First-principles data

We ran DFT-r2SCAN on NaClO4·H2O in C2/c and found that its vib. entropy (50 K) is 27.9 J/(mol K), its vib. entropy (100 K) is 68.4 J/(mol K), its vib. entropy (200 K) is 133.2 J/(mol K), its vib. entropy (298 K) is 182.7 J/(mol K), its vib. entropy (600 K) is 294.3 J/(mol K) and its vib. entropy (1000 K) is 390.6 J/(mol K). In the lab, it shows a standard entropy of 191 J/(mol K) for NaClO4(H2O) (298 K).

We ran DFT-r2SCAN on Sr₇CaPt₂O₁₂ in R32 and found that its vib. entropy (50 K) is 35 J/(mol K), its vib. entropy (100 K) is 139 J/(mol K), its vib. entropy (200 K) is 348 J/(mol K), its vib. entropy (298 K) is 517 J/(mol K), its vib. entropy (600 K) is 862 J/(mol K) and its vib. entropy (1000 K) is 1135 J/(mol K).

When Al₃P₂Sb in Imm2 is calculated with DFT-r2SCAN, the lowest q = 0 optical phonon frequency ν_opt (minus sign if imaginary) is 95.35 cm^-1, the coefficient of linear expansion at room temperature averaged over the three principal axes is 3.830 10⁻⁶/K, the Grüneisen parameter at room temperature is 0.576, the constant-pressure heat capacity at room temperature is 128.16 J/(mol K) and the S(298.15 K) is 145.50 J/(mol K).

When TiPdZn2 in F-43m is calculated with DFT-r2SCAN, the E_above_hull is 36 meV atom⁻¹, the cohesive energy is 3.35 eV per atom, the N(E_F) is 0.47 per eV per atom, the bare Sommerfeld coefficient is 4.40 mJ/(mol K²) and the ρ is 8.17 g cm⁻³.

We ran DFT-r2SCAN on tetragonal Mn3Ge in I4/mmm and found that its E_above_hull is 0.0 meV atom⁻¹, its cohesive energy is 3.55 eV per atom, its N(E_F) is 0.48 per eV per atom, its bare Sommerfeld coefficient is 4.52 mJ/(mol K²) and its ρ is 7.68 g cm⁻³. Experiment gives Mn3Ge (phase not stated) a Sommerfeld coefficient of 22.48 mJ/(mol K²) (single crystal, fit over 2-15 K, low-temperature specific heat).

We ran r²SCAN+rVV10 on SnMgOx glass (Sn:Mg = 71:29) (remark: a learned potential made the glass) and found that its phonon contribution to the entropy at room temperature is 2.26 k_B per atom and its E_ZPE is 69.5 meV atom⁻¹.

When TaTiMn₄B₂ in Amm2 (+2.4% [100] uniaxial strain) is calculated with PBEsol+DMFT, the linear specific heat coefficient γ is 34.504 mJ/(mol K²).

When V₂ZnN in R3̄m (cell parameters taken from Ti₂ZnN) is calculated with PBEsol+DMFT, the linear specific heat coefficient γ is 8.968 mJ/(mol K²).

When ScSnTaO6 in P42nm is calculated with DFT-r2SCAN, the vib. entropy (50 K) is 8.1 J/(mol K), the vib. entropy (100 K) is 35.1 J/(mol K), the vib. entropy (200 K) is 101.7 J/(mol K), the vib. entropy (298 K) is 161.1 J/(mol K), the vib. entropy (600 K) is 294.3 J/(mol K) and the vib. entropy (1000 K) is 403.2 J/(mol K).

We ran DFT-r2SCAN on Cs2Th(NO3)6 in P21/c and found that its vib. entropy (50 K) is 111 J/(mol K), its vib. entropy (100 K) is 256 J/(mol K), its vib. entropy (200 K) is 475 J/(mol K), its vib. entropy (298 K) is 632 J/(mol K), its vib. entropy (600 K) is 977 J/(mol K) and its vib. entropy (1000 K) is 1277 J/(mol K).

We ran DFT-r2SCAN on ZnCrN₂ in Pna2₁ and found that its vib. entropy (50 K) is 4.0 J/(mol K), its vib. entropy (100 K) is 17.6 J/(mol K), its vib. entropy (200 K) is 47.2 J/(mol K), its vib. entropy (298 K) is 74.0 J/(mol K), its vib. entropy (600 K) is 133.2 J/(mol K) and its vib. entropy (1000 K) is 181.6 J/(mol K).

When Hf₄NiP in P4/mcc is calculated with DFT-r2SCAN, the E_above_hull is 64 meV atom⁻¹, the cohesive energy is 6.26 eV per atom, the N(E_F) is 0.74 per eV per atom, the bare Sommerfeld coefficient is 10.50 mJ/(mol K²), the ρ is 12.5 g cm⁻³ and the E_form (SOC) is -0.680 eV per atom.

When La3AsPO in P21/m is calculated with r²SCAN+rVV10, the E_above_hull is 33 meV atom⁻¹, the cohesive energy is 5.92 eV per atom, the N(E_F) is 0.36 per eV per atom, the bare Sommerfeld coefficient is 5.10 mJ/(mol K²) and the ρ is 5.49 g cm⁻³.

We ran DFT-r2SCAN on Ca₂MgPt₃ in R3̄m and found that its E_above_hull is 0.0 meV atom⁻¹, its cohesive energy is 4.79 eV per atom, its N(E_F) is 0.35 per eV per atom, its bare Sommerfeld coefficient is 4.98 mJ/(mol K²), its ρ is 9.99 g cm⁻³ and its E_form (SOC) is -0.940 eV per atom.

We ran PBEsol+DMFT on Mg₂Rh₂Ge in C2/m and found that its linear specific heat coefficient γ is 5.280 mJ/(mol K²).

When NbV₃C₂ in Imma is calculated with DFT-r2SCAN, the E_above_hull is 101 meV atom⁻¹, the cohesive energy is 6.42 eV per atom, the N(E_F) is 0.65 per eV per atom, the bare Sommerfeld coefficient is 9.24 mJ/(mol K²) and the ρ is 6.30 g cm⁻³.

When the (101) face of V₆Ga₂C in I4/mmm (t_film = 13.2 Å) is calculated with PBEsol+DMFT, the linear specific heat coefficient γ is 22.356 mJ/(mol K²).

When Zn2GaAl in C2/m is calculated with DFT-r2SCAN, the E_above_hull is 67 meV atom⁻¹, the cohesive energy is 2.28 eV per atom, the N(E_F) is 0.28 per eV per atom, the bare Sommerfeld coefficient is 2.64 mJ/(mol K²) and the ρ is 6.10 g cm⁻³.

When AgSnSiSe₄ in I4̄ is calculated with r²SCAN+rVV10, the E_above_hull is 120 meV atom⁻¹, the cohesive energy is 3.48 eV per atom, the N(E_F) is 0.47 per eV per atom, the bare Sommerfeld coefficient is 7.77 mJ/(mol K²), the ρ is 4.78 g cm⁻³ and the E_form (SOC) is -0.296 eV per atom.

We ran DFT-r2SCAN on Pr₅Rh₄Sn₁₀ in P4/mbm (remark: 4f levels left out) and found that its E_above_hull is 0.0 meV atom⁻¹, its N(E_F) is 0.46 per eV per atom, its bare Sommerfeld coefficient is 20.5 mJ/(mol K²), its ρ is 8.21 g cm⁻³ and its E_form (SOC) is -0.796 eV per atom.

When V2MoS8 in Cmm2 is calculated with PBEsol+DMFT, the linear specific heat coefficient γ is 12.39 mJ/(mol K²).

When NbWIr₆ in P4/mmm is calculated with DFT-r2SCAN, the E_above_hull is 31 meV atom⁻¹, the cohesive energy is 7.64 eV per atom, the N(E_F) is 0.40 per eV per atom, the bare Sommerfeld coefficient is 7.52 mJ/(mol K²), the ρ is 20.25 g cm⁻³ and the E_form (SOC) is -0.488 eV per atom.

We ran r²SCAN+rVV10 on GeSiSe₃ in C2/m and found that its molar heat capacity at constant volume at 50 K is 42.5 J/(mol K), its molar heat capacity at constant volume at 100 K is 77.0 J/(mol K), its molar heat capacity at constant volume at 200 K is 105.0 J/(mol K), its molar heat capacity at constant volume at 298 K is 114.5 J/(mol K), its molar heat capacity at constant volume at 600 K is 122.0 J/(mol K) and its molar heat capacity at constant volume at 1000 K is 123.5 J/(mol K).

We ran DFT-r2SCAN on Ba₂Au₄SnGe₃ in P4̄m2 and found that its E_above_hull is 15 meV atom⁻¹, its cohesive energy is 3.81 eV per atom, its N(E_F) is 0.40 per eV per atom, its bare Sommerfeld coefficient is 9.5 mJ/(mol K²), its ρ is 9.83 g cm⁻³ and its E_form (SOC) is -0.559 eV per atom.

When AmHg2Cd in Fm-3m is calculated with DFT-r2SCAN, the cohesive energy is 1.45 eV per atom, the N(E_F) is 0.50 per eV per atom, the bare Sommerfeld coefficient is 4.76 mJ/(mol K²), the ρ is 12.9 g cm⁻³ and the E_form (SOC) is -0.416 eV per atom.

We ran r²SCAN+rVV10 on Ag₂CdSiTe₄ in I4̄2m and found that its molar heat capacity at constant volume at 50 K is 99.2 J/(mol K), its molar heat capacity at constant volume at 100 K is 151.2 J/(mol K), its molar heat capacity at constant volume at 200 K is 182.4 J/(mol K), its molar heat capacity at constant volume at 298 K is 191.2 J/(mol K), its molar heat capacity at constant volume at 600 K is 197.6 J/(mol K) and its molar heat capacity at constant volume at 1000 K is 198.4 J/(mol K).

When Sc₂GeN in P6₃/mmc is calculated with r²SCAN, harmonic, the lattice vibrational entropy (r2SCAN, T = 298 K) is 96.0 J/(mol K), the maximum Γ-point phonon frequency ω_max (r²SCAN, no non-analytic term correction) is 473 cm^-1, the wavenumber of the largest imaginary mode at the r²SCAN level (written as negative, 0 if absent) is 0 cm^-1, the lowest Γ-point optical phonon frequency (r2SCAN, negative if imaginary) is 91 cm^-1, the mean vibrational frequency from the r²SCAN functional is 277 cm^-1 and the r2SCAN ZPE is 51.5 meV atom⁻¹.

We ran PBEsol+DMFT on Y6FeBi2 in P-62m and found that its linear specific heat coefficient γ is 27.081 mJ/(mol K²).

When ordered Fe₂As₀.₅P₀.₅ in Imma is calculated with PBEsol+DMFT (remark: not the ground state), the linear specific heat coefficient γ is 41.22 mJ/(mol K²).

When tellurium dioxide (TeO₂) in C2 is calculated with DFT-r2SCAN, the vib. entropy (50 K) is 10.5 J/(mol K), the vib. entropy (100 K) is 25.5 J/(mol K), the vib. entropy (200 K) is 52.5 J/(mol K), the vib. entropy (298 K) is 73.8 J/(mol K), the vib. entropy (600 K) is 119.1 J/(mol K) and the vib. entropy (1000 K) is 155.4 J/(mol K). As measured, TeO2 (P41212) has a standard entropy of 69.89 J/(mol K) (298 K).

When CoNi₃Pt₁₂ in P4/mmm is calculated with DFT-r2SCAN, the E_above_hull is 10 meV atom⁻¹, the cohesive energy is 5.53 eV per atom, the bare Sommerfeld coefficient is 43.7 mJ/(mol K²), the ρ is 18.59 g cm⁻³ and the E_form (SOC) is -0.088 eV per atom.

We ran r²SCAN+rVV10 on Hg₂CdTe₂Se in Cmc2₁ and found that its molar heat capacity at constant volume at 50 K is 84.6 J/(mol K), its molar heat capacity at constant volume at 100 K is 123.6 J/(mol K), its molar heat capacity at constant volume at 200 K is 142.2 J/(mol K), its molar heat capacity at constant volume at 298 K is 146.4 J/(mol K), its molar heat capacity at constant volume at 600 K is 148.8 J/(mol K) and its molar heat capacity at constant volume at 1000 K is 149.4 J/(mol K).